formula & symmetry & functional & result \\
\hline
Pb₂ZnO₂Cl₂ & C2/m, No. 12 & r²SCAN+rVV10 shifted to the HSE06 gap & direct-transition absorption onset at α = 1 × 10⁴ cm⁻¹ 3.69 eV; calculated onset energy in excess of the band gap Eg 0.15 eV; direct-transition absorption onset at α = 10 × 10⁴ cm⁻¹ 4.72 eV; α_dir(589 nm) 0.00 per μm; limiting efficiency of a 0.5-micrometre-thick solar cell based on the direct absorption spectrum 0.5 % \\
SrAg₄Al₉ & I4/mcm, No. 140 & r2SCAN meta-GGA & Sr 4d PDOS at EF (states/eV/Sr atom) 0.35; Ag 4d PDOS at EF (states/eV/Ag atom) 0.096; Al 3p PDOS at EF (states/eV/Al atom) 0.26 \\